Simulation summary

- 3R-YCuO$_2$: an optimally tuned hybrid with spin-orbit coupling computed energy gap 4.6 eV; vs lab value: YCuO2 (phase not stated): optical gap = 3.5 eV
- MoWB (space group P4/mbm), 1 + 1 superlattice: r2SCAN computed energy gap 0.0 eV
- orthorhombic MgVO$_3$ (space group No. 63), +0.8% equibiaxial strain in (100): PBEsol+U computed energy gap 2.6 eV
- monoclinic Ca$_2$P$_2$O$_7$ (dicalcium pyrophosphate) (space group No. 15): r2SCAN+rVV10 computed energy gap 6.0 eV; vs lab value: Ca2P2O7 (phase not stated): optical gap = 8.3 eV
- monoclinic Y$_2$ScAlN$_4$ (space group No. 12), uniaxially strained by -1% along [010]: PBEsol computed energy gap 0.2 eV
- KGeH3 (space group P21/m): r2SCAN computed energy gap 2.6 eV
- Ge2STe (space group R3m): PBEsol computed energy gap 0.3 eV
- CeMn2Ge4O12 (space group P4/nbm): r2SCAN+U computed energy gap 0.6 eV
- tetragonal TaNb$_2$Al (space group No. 123): HSE06 computed energy gap 0.0 eV
- orthorhombic NaLiCdF$_4$ (space group No. 74): r2SCAN computed energy gap 4.8 eV
- rhombohedral Lu$_2$C$_3$N$_6$ (space group No. 167), uniaxially strained by +1.6% along [1$\bar{1}$00]: LDA computed energy gap 3.8 eV
- In2Ga2S5Se (space group C2), -3% uniaxial strain along [100]: LAK computed energy gap 1.2 eV